Calculated properties

crystal & symmetry & functional & result \\
\hline
ThAu & Cmcm & PBEsol & volume of the unit cell 201.0 Å³; number of atoms in the cell 8 \\
RuVO4 & Cmmm & PBE & unit cell volume 122.8 Å³; number of formula units Z 2; volume per atom 10.23 Å³ \\
ZrCuSn2 & P4/nmm, tetragonal & PBEsol & volume of the conventional unit cell (8 atoms) 156.2 Å³ \\
CaCO3 & P321, trigonal & r2SCAN & unit cell volume (15 atoms) 184.9 Å³ \\